First-principles data

Calculations on HfTiZr$_2$O$_2$ (Cm, no. 8) with LDA yield a density of states N(E) averaged over approximately E$_F$ ± 0.4 eV of 0.405 states/eV per atom. With HSE06, we obtain for interstitial Ca in SrCa$_3$Te$_4$ (Cmmm, no. 65) (remark: further charges may be stable) a (+2/+1) double donor level above the valence band of 2.14 eV, a (+2/+1) double donor level below the conduction band of 0.17 eV, a (+1/0) donor level above the valence band of 2.27 eV and a (+1/0) donor level below the conduction band of 0.04 eV. Calculations on Pd8Ge (I4/mmm) with r2SCAN yield a ρλ figure of merit along the worst transport axis of 8.66 ×10⁻¹⁶ Ω m². Calculations on Ti$_3$C$_2$O (C2/m, no. 12) with r2SCAN yield a superconducting gap parameter Δ of 0.083 meV, a λ$_L$ of 50 nm, a ξ of 850 nm, a γ (with electron-phonon mass enhancement) of 7.3 mJ/(K² mol of formula units), a spin-summed Fermi-level DOS of 0.38 per eV per atom and a plasma energy ħω_p of 4.6 eV. Calculations on amorphous Ga48In28Sn24 oxide with r2SCAN+rVV10 (remark: a learned potential made the glass) yield a Born effective charge averaged over Ga atoms of 3.00 e, a Born effective charge averaged over In atoms of 3.32 e, a Born effective charge averaged over O atoms of -2.07 e and a Born effective charge averaged over Sn atoms of 4.04 e. With r2SCAN+rVV10, we obtain for BaC$_6$ (P6$_3$/mmc, no. 194) (partner: Mg(0001)) a work of adhesion to Mg(0001) (r2SCAN+rVV10) of 1.03 J m-2. With r2SCAN, we obtain for PtAu$_2$Zn$_2$ (Cmmm, no. 65) a DOS at E$_F$ with SOC of 0.22 per eV per atom. Calculations on Na$_3$YIn$_2$O$_6$ (C2/m, no. 12) with r2SCAN yield a formation energy of -2.25 eV/atom. With r2SCAN, we obtain for La$_2$Cu$_2$O$_2$TeSe (P4mm, no. 99) a maximum polar-mode LO frequency ω$_{LO}$ of 526 cm^-1. With r2SCAN, we obtain for TiHfTaGe$_6$ (P2, no. 3) a lowest zone-center optical phonon frequency (negative if imaginary) of 83.61 cm^-1. With r2SCAN+rVV10, we obtain for Mg$_4$ZnO$_4$(OH)$_2$ (P$\bar{3}$m1, no. 164) a cell volume per atom of 8.8 Å3/atom. With r2SCAN+rVV10, we obtain for famatinite-type In$_3$GaAs$_4$ an incompressibility of 63 GPa. With r2SCAN+rVV10, we obtain for SrCl$_2$·6H$_2$O (P321, no. 150) an electron DOS effective mass of 0.47 m_0, an electron effective density of states (Nc) at 300 K of 8e+18 cm^-3, an energy difference between the first and second conduction bands of 2.19 eV, a hole effective mass m$_h$* of 3.1 m_0, a hole DOS mass m$_{dh}$ of 5.2 m_0 and a valence band effective density of states N$_v$ at 300 K of 3e+20 cm^-3. Calculations on Zr2SiGe (P21/c) (2 + 2 superlattice) with PET-MAD-S 1.6 (machine-learned potential) yield a formation energy of -0.93 eV/atom. With r2SCAN, we obtain for Gd$_3$NCl$_6$ (P$\bar{1}$, no. 2) a 44 component of the elastic stiffness tensor in Voigt notation of 18.6 GPa, a 55 component of the elastic stiffness tensor in Voigt notation of 18.0 GPa, a 66 component of the elastic stiffness tensor in Voigt notation of 24.1 GPa, a 14 component of the elastic stiffness tensor in Voigt notation of 4.5 GPa, a 15 component of the elastic stiffness tensor in Voigt notation of -1.4 GPa and a 16 component of the elastic stiffness tensor in Voigt notation of -3.2 GPa. Calculations on SrMg$_5$Bi$_4$ (P$\bar{3}$m1, no. 164) with r2SCAN+SOC (remark: The undoped crystal's own electrons and holes change the coefficient by 10 μV/K or more up to 10¹⁹ per cm³ at 300 K, up to 10²⁰ at 600 K and up to 10²⁰ at 900 K, and the second set's often at heavier doping and lower temperature too. Those values, of which some even have their sign reversed, hang on the gap, and on giving electrons and holes the same relaxation time. r2SCAN usually makes a gap too narrow. HSE06 gives these bands no gap) yield an undoped thermopower S at 300 K with relaxation time inversely proportional to the DOS of 95 μV/K and an undoped thermopower S at 600 K with relaxation time inversely proportional to the DOS of 22 μV/K. With r2SCAN, we obtain for AlCr4S8 (F-43m) a perceptual lightness L* of 63, an a* (CIELAB colour) of -3, a CIELAB b* of 0.00 and a C* value in CIELAB color space of 3. Calculations on Pt$_4$Mg$_3$In$_5$ (P$\bar{4}$3m, no. 215) with rev-vdW-DF2 yield a density of states N(E) averaged over approximately E$_F$ ± 0.4 eV of 0.455 states/eV per atom. With r2SCAN with the coupling to phonons, we obtain for Sc5SiSe5 (C2/m) a Sommerfeld constant γ from r2SCAN of 6.98 mJ/(mol K²). Calculations on FePd$_4$Cu$_3$ (P4/mmm, no. 123) with r2SCAN yield a magnetic moment of 0.51 μ_B/atom. With PBEsol, we obtain for AgAlO$_2$ (P6$_3$/mmc, no. 194) a formation energy of -2.02 eV/atom. Calculations on Au2P7 (C2/m) with r2SCAN yield a m$_e$* at 9° from a of 0.32 m_0, a m$_e$* along b of 0.89 m_0 and an electron effective mass at 9° from c* of 1.3 m_0. Calculations on CaLa3As4 (Pm-3m) with r2SCAN+rVV10 yield a cell volume per atom of 28.9 Å3/atom. With r2SCAN, we obtain for Hf$_4$AlC$_2$ (Cmcm, no. 63) a cell volume per atom of 15.9 Å3/atom. Calculations on TiCrMo2C2N2 (P-3m1) (2 + 2 superlattice) with PET-OMat-S (machine-learned potential) yield an incompressibility of 318 GPa. With r2SCAN, we obtain for Sr$_3$V$_2$O$_3$S$_4$ (P6$_3$, no. 173) (at 600 K) a κ$_{ph}$ ∥ a of 0.70 W m⁻¹ K⁻¹, a lattice thermal conductivity along the b axis of 0.70 W m⁻¹ K⁻¹ and a lattice thermal conductivity κ$_l$ in the c direction of 1.1 W m⁻¹ K⁻¹. Calculations on electrons in Sr$_3$Al$_2$Ge$_4$ (C2/m, no. 12) with r2SCAN+SOC (remark: The undoped crystal's own electrons and holes change the coefficient by 10 μV/K or more up to 10¹⁹ per cm³ at 300 K, up to 10²⁰ at 600 K and up to 10²⁰ at 900 K, and the second set's often at heavier doping and lower temperature too. Those values, of which some even have their sign reversed, hang on the overlap, and on giving electrons and holes the same relaxation time. r2SCAN can close a real gap. HSE06 gives these bands no gap) yield a maximum S²σ/τ at 300 K of 14 ×10¹⁰ W/(m K² s), a maximum S²σ/τ at 600 K of 38 ×10¹⁰ W/(m K² s) and a maximum S²σ/τ at 900 K of 62 ×10¹⁰ W/(m K² s). Calculations on SnVCl$_6$ (P$\bar{3}$1c, no. 163) with r2SCAN+U+rVV10 yield an absolute value of the spin moment μ$_S$ at the V site (SOC included) of 2.39 μ_B. Calculations on Sr$_2$Mn(BO$_3$)$_2$ (C2/m, no. 12) (at 300 K) with r2SCAN+U yield a third- to second-order force ratio F$_3$/F$_2$ in percent at classical thermal displacements of 14, a percentage contribution of four-phonon processes to the scattering of heat-carrying phonons of 9 and a percentage contribution of tunneling to thermal conductivity of 11. With r2SCAN, we obtain for Mn$_3$Pd$_7$ (100) (C2/m, no. 12) an E$_{surf}$ of 1.70 J m-2. With HSE06, we obtain for C9H9Br3N2O3 (P-1) a computed min. direct gap of 4.36 eV and a computed E$_g$ (with SOC) of 4.27 eV. Calculations on La$_4$RuIrAg$_2$ (Pm, no. 6) with r2SCAN yield a cell volume per atom of 26.7 Å3/atom.